DFT results

DFT-r2SCAN predicts that KTlO (space group C2/m) (remark: without LO-TO splitting) has a highest zone-center phonon of 369 cm⁻¹.
r2SCAN+rVV10 predicts that LiBrO4·3H2O (space group P63mc) (remark: without LO-TO splitting) has a highest zone-center phonon of 3682 cm⁻¹.
DFT-PBEsol gives B2 PdAl (space group Pm-3m) (applied [110]–[001] shear of +1.12%) (remark: without LO-TO splitting) a highest zone-center phonon of 245 cm⁻¹.
DFT-r2SCAN gives ordered Hg0.375Zn0.625S0.625Se0.375 (space group P3m1) (-1.2% biaxial strain parallel to (0001)) (remark: without LO-TO splitting) a highest zone-center phonon of 334 cm⁻¹.
DFT (LDA) gives cadmium cyanamide (space group R-3m) (applied [11-20]–[1-100] shear of +3.6%) (remark: without LO-TO splitting) a highest zone-center phonon of 2057 cm⁻¹.
DFT-r2SCAN gives TiFeRuSn (space group F-43m) (remark: without LO-TO splitting) a highest zone-center phonon of 240 cm⁻¹.
DFT-HSE06 predicts that BaS3 (space group Aea2) (remark: without LO-TO splitting) has a highest zone-center phonon of 506 cm⁻¹.
r2SCAN+rVV10 gives zinc tin arsenide (space group P-4m2) (remark: without LO-TO splitting) a highest zone-center phonon of 238 cm⁻¹.
DFT-PBEsol predicts that In2GaAlP4 (space group P-4m2) (remark: without LO-TO splitting) has a highest zone-center phonon of 422 cm⁻¹.
DFT-PBEsol gives rock-salt ZrC (space group Fm-3m) (+2% uniaxial strain along [111], other dimensions held) (remark: without LO-TO splitting) a highest zone-center phonon of 433 cm⁻¹. In the lab, unstrained ZrC (Fm-3m) shows a zone-centre TO phonon of 13 THz, or 434 cm⁻¹ (zone-centre optical mode, TO and LO not distinguished).
MACE-MPA-0 (machine-learned potential) gives Y2LuAlO (space group P4/mmm) (10 GPa) (remark: without LO-TO splitting) a highest zone-center phonon of 449 cm⁻¹.
DFT-PBEsol predicts that PdAu2Zn2 (space group R-3m) (remark: without LO-TO splitting) has a highest zone-center phonon of 186 cm⁻¹.
rev-vdW-DF2 predicts that LiZnGe (space group F-43m) (remark: without LO-TO splitting) has a highest zone-center phonon of 410 cm⁻¹.
MACE-MPA-0 (machine-learned potential) predicts that ZrTaV2O6 (space group R3) (remark: without LO-TO splitting) has a highest zone-center phonon of 558 cm⁻¹.
DFT-PBEsol predicts that ordered NbGe0.75Sn0.25 (space group Pm) (remark: without LO-TO splitting) has a highest zone-center phonon of 281 cm⁻¹.
DFT-PBEsol gives Cs2LaBiS4 (space group P2/m) (on the lattice of Cs2LaBiSe4) (remark: without LO-TO splitting) a highest zone-center phonon of 228 cm⁻¹.